| Compound | Symmetry | Method | Result |
|---|---|---|---|
| Ba2CdZnAs2F2 | P-4m2 | r²SCAN | mean Bader basin volume V_Bader of Ba 25.2 Å3; mean Bader basin volume V_Bader of Cd 19.8 Å3; mean Bader basin volume V_Bader of Zn 16.1 Å3; mean Bader basin volume V_Bader of As 31.9 Å3; mean Bader basin volume V_Bader of F 15.1 Å3 |
| Fe2Ir intermetallic | C2/m | r²SCAN | mean Bader basin volume V_Bader of Fe 10.7 Å3; mean Bader basin volume V_Bader of Ir 17.6 Å3 |
| NiAu2F8 | P21/c | r²SCAN+U | mean Bader basin volume V_Bader of Ni 8.9 Å3; mean Bader basin volume V_Bader of Au 17.2 Å3; mean Bader basin volume V_Bader of F 13.5 Å3 |
| lutetium indium oxide Lu5In3O | I4/mcm | r²SCAN | mean Bader basin volume V_Bader of Lu 17.7 Å3; mean Bader basin volume V_Bader of In 38.1 Å3; mean Bader basin volume V_Bader of O 13.5 Å3 |
| Ba4SrSn5O15 | R-3m | r²SCAN | mean Bader basin volume V_Bader of Ba 21.5 Å3; mean Bader basin volume V_Bader of Sr 17.0 Å3; mean Bader basin volume V_Bader of Sn 9.4 Å3; mean Bader basin volume V_Bader of O 13.2 Å3 |
| yttrium scandium gallium nitride Y2Sc4Ga3N3 | C2/c | r²SCAN | mean Bader basin volume V_Bader of Y 16.0 Å3; mean Bader basin volume V_Bader of Sc 10.4 Å3; mean Bader basin volume V_Bader of Ga 26.2 Å3; mean Bader basin volume V_Bader of N 14.9 Å3 |
| NiPS | Pmn21 | r²SCAN | mean Bader basin volume V_Bader of Ni 10.3 Å3; mean Bader basin volume V_Bader of P 15.4 Å3; mean Bader basin volume V_Bader of S 17.9 Å3 |
| iron niobium oxide FeNbO4 | Pna21 | r²SCAN+U | mean Bader basin volume V_Bader of Fe 7.7 Å3; mean Bader basin volume V_Bader of Nb 9.1 Å3; mean Bader basin volume V_Bader of O 12.3 Å3 |
| LaRu2Al10 | Cmcm | r²SCAN | mean Bader basin volume V_Bader of La 21.1 Å3; mean Bader basin volume V_Bader of Ru 35.5 Å3; mean Bader basin volume V_Bader of Al 12.3 Å3 |
| MnPd4Al5 intermetallic | P4/mmm | r²SCAN | mean Bader basin volume V_Bader of Mn 16.2 Å3; mean Bader basin volume V_Bader of Pd 21.7 Å3; mean Bader basin volume V_Bader of Al 7.8 Å3 |
| yttrium cobalt boride YCo4B4 | P42/n | r²SCAN | mean Bader basin volume V_Bader of Y 13.5 Å3; mean Bader basin volume V_Bader of Co 10.6 Å3; mean Bader basin volume V_Bader of B 8.6 Å3 |
| BaLaCoO4 | Cm | r²SCAN+U | mean Bader basin volume V_Bader of Ba 21.3 Å3; mean Bader basin volume V_Bader of La 18.5 Å3; mean Bader basin volume V_Bader of Co 7.8 Å3; mean Bader basin volume V_Bader of O 12.7 Å3 |
| BaAg2Al4 intermetallic | Cmmm | r²SCAN | mean Bader basin volume V_Bader of Ba 26.3 Å3; mean Bader basin volume V_Bader of Ag 27.7 Å3; mean Bader basin volume V_Bader of Al 17.1 Å3 |
| Y6PSe2S3 | C2/m | r²SCAN | mean Bader basin volume V_Bader of Y 15.5 Å3; mean Bader basin volume V_Bader of P 30.4 Å3; mean Bader basin volume V_Bader of Se 31.0 Å3; mean Bader basin volume V_Bader of S 27.5 Å3 |
| Re2NS2Cl11 | C2/c | r²SCAN+rVV10 | mean Bader basin volume V_Bader of Re 12.8 Å3; mean Bader basin volume V_Bader of N 16.5 Å3; mean Bader basin volume V_Bader of S 18.2 Å3; mean Bader basin volume V_Bader of Cl 28.4 Å3 |
| Ti3NiIr2In2Al | Amm2 | r²SCAN | mean Bader basin volume V_Bader of Ti 10.2 Å3; mean Bader basin volume V_Bader of Ni 18.1 Å3; mean Bader basin volume V_Bader of Ir 25.1 Å3; mean Bader basin volume V_Bader of In 18.4 Å3; mean Bader basin volume V_Bader of Al 7.2 Å3 |
| TiNi4Ga intermetallic | C2/m | r²SCAN | mean Bader basin volume V_Bader of Ti 8.9 Å3; mean Bader basin volume V_Bader of Ni 12.2 Å3; mean Bader basin volume V_Bader of Ga 12.3 Å3 |
| sodium yttrium protactinium sulfide NaY2PaS6 | R3 | r²SCAN+rVV10 | mean Bader basin volume V_Bader of Na 9.5 Å3; mean Bader basin volume V_Bader of Y 14.8 Å3; mean Bader basin volume V_Bader of Pa 18.8 Å3; mean Bader basin volume V_Bader of S 32.6 Å3 |
| Mg5Cu4Ag intermetallic | P4/mmm | r²SCAN | mean Bader basin volume V_Bader of Mg 5.9 Å3; mean Bader basin volume V_Bader of Cu 24.9 Å3; mean Bader basin volume V_Bader of Ag 28.2 Å3 |
| CsMgH3 | Pmmn | r²SCAN | mean Bader basin volume V_Bader of Cs 36.8 Å3; mean Bader basin volume V_Bader of Mg 6.0 Å3; mean Bader basin volume V_Bader of H 14.6 Å3 |
| Ni8InSn2 intermetallic | Immm | r²SCAN | mean Bader basin volume V_Bader of Ni 12.4 Å3; mean Bader basin volume V_Bader of In 14.2 Å3; mean Bader basin volume V_Bader of Sn 17.2 Å3 |
| OsSi4As4 | P1 | r²SCAN | mean Bader basin volume V_Bader of Os 21.3 Å3; mean Bader basin volume V_Bader of Si 13.0 Å3; mean Bader basin volume V_Bader of As 24.1 Å3 |
| francium neptunium fluoride Fr2NpF6 | P-3m1 | r²SCAN+U | mean Bader basin volume V_Bader of Fr 38.9 Å3; mean Bader basin volume V_Bader of Np 16.7 Å3; mean Bader basin volume V_Bader of F 17.3 Å3 |
| C6H6CdN10O2S | P-1 | r²SCAN+rVV10 | mean Bader basin volume V_Bader of Cd 15.3 Å3; mean Bader basin volume V_Bader of C 10.3 Å3; mean Bader basin volume V_Bader of O 19.0 Å3; mean Bader basin volume V_Bader of N 14.0 Å3; mean Bader basin volume V_Bader of H 5.8 Å3; mean Bader basin volume V_Bader of S 4.5 Å3 |
| potassium magnesium zirconium selenide K2MgZr2Se6 | C2/m | r²SCAN+rVV10 | mean Bader basin volume V_Bader of K 21.8 Å3; mean Bader basin volume V_Bader of Mg 6.1 Å3; mean Bader basin volume V_Bader of Zr 13.4 Å3; mean Bader basin volume V_Bader of Se 36.9 Å3 |
| ruthenium germanide Ru2Ge | Pnma | r²SCAN | mean Bader basin volume V_Bader of Ru 14.7 Å3; mean Bader basin volume V_Bader of Ge 11.9 Å3 |
| Tl2PdAs2Se6 | P-3 | r²SCAN+rVV10 | mean Bader basin volume V_Bader of Tl 29.1 Å3; mean Bader basin volume V_Bader of Pd 15.7 Å3; mean Bader basin volume V_Bader of As 20.4 Å3; mean Bader basin volume V_Bader of Se 28.6 Å3 |
| Rb2CoPdO4 | Amm2 | r²SCAN+U | mean Bader basin volume V_Bader of Rb 27.3 Å3; mean Bader basin volume V_Bader of Co 13.1 Å3; mean Bader basin volume V_Bader of Pd 22.6 Å3; mean Bader basin volume V_Bader of O 16.3 Å3 |
| titanium oxide Ti2O3 | Cm | r²SCAN+U | mean Bader basin volume V_Bader of Ti 8.4 Å3; mean Bader basin volume V_Bader of O 12.8 Å3 |
| Ti3Mn2Ir intermetallic | P4/mmm | r²SCAN | mean Bader basin volume V_Bader of Ti 9.6 Å3; mean Bader basin volume V_Bader of Mn 16.2 Å3; mean Bader basin volume V_Bader of Ir 21.1 Å3 |
| calcium nickel oxide CaNiO3 | I4/mcm | r²SCAN+U | mean Bader basin volume V_Bader of Ca 11.0 Å3; mean Bader basin volume V_Bader of Ni 7.2 Å3; mean Bader basin volume V_Bader of O 11.3 Å3 |
| MgZrAu6 intermetallic | C2/m | r²SCAN | mean Bader basin volume V_Bader of Mg 5.7 Å3; mean Bader basin volume V_Bader of Zr 12.9 Å3; mean Bader basin volume V_Bader of Au 20.7 Å3 |